formula; symmetry; system; method; phonon frequency below which 50% of the heat is carried [cm^-1]; phonon frequency below which 90% of the heat is carried [cm^-1]
Ta2Ni3S8; Pbam; at a temperature of 300 K; DFT-r2SCAN; 57; 143
Ga2ZrI6; R-3; at 300 K; r²SCAN+rVV10; 21; 62
MgZrRhAl; F-43m; at a temperature of 300 K; DFT-r2SCAN; 73; 155
wurtz-stannite Cu2HgSiS4; -; at a temperature of 300 K; DFT-r2SCAN; 25; 68
MgB2C2; Pnnm; at a temperature of 600 K; DFT-r2SCAN; 486; 883
ramsdellite-type TiO2; -; at a temperature of 300 K; DFT-r2SCAN; 77; 266
NdScO3; Pnma; at 300 K; DFT-r2SCAN; 56; 239
Na3AlP2; Ibam; at a temperature of 300 K; DFT-r2SCAN; 70; 260
Ba3CuPtO6; C2/c; at 300 K; DFT-r2SCAN; 53; 154
ordered In0.875Al0.125As; F-43m; at a temperature of 600 K; r²SCAN+rVV10; 32; 71
CaRh2O4; Pnma; at a temperature of 300 K; DFT-r2SCAN; 101; 209
MnGe2F6; P2_1/c; at a temperature of 300 K; r²SCAN+U; 35; 218